Calculated properties

corundum-type titanium(III) oxide | r2SCAN | total magnetic moment 0.00 μB per formula unit
Ce-Gd-Ni-Cu compound CeGdNiCu (Amm2) | r2SCAN | total magnetic moment 8.7 μB per formula unit
sodium titanium nitride (Na2TiN2) (Ibam) | HSEsol | total magnetic moment 0.00 μB per formula unit
Mg2RuRh (Fm-3m) | PBEsol | total magnetic moment 0.00 μB per formula unit
Ca-Pd-Ga compound Ca2Pd2Ga (C2/c) | r2SCAN+rVV10 | total magnetic moment 0.00 μB per formula unit
Ni-Pt-Mn compound NiPtMn2 (I4/mmm) | PBE (remark: not the ground state) | total magnetic moment 8.76 μB per formula unit
RbNaMgCl4 (Pnma) | r2SCAN | total magnetic moment 0.00 μB per formula unit
PtSbI (P-1) | r2SCAN+rVV10 | total magnetic moment 0.00 μB per formula unit
Gd2Cu(SO4)2(TeO3)2 (P-1) | r2SCAN+U (remark: the magnetic order is undecided) | total magnetic moment 15.00 μB per formula unit
RbTlC4O4 (Cm) | r2SCAN | total magnetic moment 0.00 μB per formula unit
Co-Ni-Pt compound Co2NiPt (I-4m2) | r2SCAN | total magnetic moment 5.06 μB per formula unit
mercury tantalum telluride (HgTaTe2) (R-3m) | r2SCAN+rVV10 | total magnetic moment 0.00 μB per formula unit